Calculated properties

Formula	Space group	Method	Result
strontium zinc oxide	Pnma	Boltzmann equation in r²SCAN	fraction of the phonon thermal conductivity carried by interband tunneling at 300 K (r2SCAN BTE) 6.28 %; κL anisotropy (max/min) at 300 K from the r²SCAN phonon BTE 1.67; lattice thermal conductivity along the least conductive direction at 300 K (BTE, r2SCAN) 3.90 W m-1 K-1; mean phonon Γ/ω at 300 K (r2SCAN BTE) 2.70 %; isotropic average of the lattice thermal conductivity at 300 K at the r2SCAN level 5.23 W m-1 K-1
Ca₆HfO₈	Fm-3m	Boltzmann equation in r²SCAN	fraction of the phonon thermal conductivity carried by interband tunneling at 300 K (r2SCAN BTE) 4.75 %; κL anisotropy (max/min) at 300 K from the r²SCAN phonon BTE 1.00; lattice thermal conductivity along the least conductive direction at 300 K (r2SCAN) 7.54 W m-1 K-1; mean phonon Γ/ω at 300 K (r2SCAN BTE) 1.78 %; r2SCAN BTE lattice thermal conductivity at 300 K, averaged over x, y and z 7.54 W m-1 K-1
Ge2Se3	R-3m	Boltzmann equation in r²SCAN+D4	fraction of the phonon thermal conductivity carried by interband tunneling at 300 K (r2SCAN BTE) 5.00 %; mean relative phonon linewidth at 300 K (dispersion-corrected r2SCAN) 2.7 %